Calculated properties

Task: estimate the rVV10 result for a two-dimensional structure of Mo2S3Se in Pmc21 (2 layers thick).
Answer: cleavage energy E_cl 0.49 J/m2

Q: What does rVV10 give for a sheet of Mo2SSe2Te in Cm (1 layer)?
A: The cleavage energy E_cl is 0.48 J/m2.

Q: What does r²SCAN+rVV10 give for a two-dimensional structure of ReS4Zr in C2/m (3 layers thick)?
A: The cleavage energy E_cl is 0.37 J/m2.

Q: What does r²SCAN+D3(BJ) give for a two-dimensional structure of Hf3S4Se4V in Pm (2 layers thick)?
A: The cleavage energy E_cl is 0.38 J/m2.

Task: estimate the LDA result for a two-dimensional structure of S4SnW in Pmmn (1 layer thick).
Answer: cleavage energy E_cl 0.34 J/m2

Task: estimate the rVV10 result for a two-dimensional structure of F4Nb in I4/mmm (3 layers thick).
Answer: cleavage energy E_cl 0.45 J/m2

Task: estimate the HSE06+D3 result for a two-dimensional structure of FGaSe in Pnnm (2 layers thick).
Answer: cleavage energy E_cl 0.29 J/m2

Task: estimate the r²SCAN+D3(BJ) result for a sheet of HfZrTaSe6 in R3 (2 layers).
Answer: cleavage energy E_cl 0.40 J/m2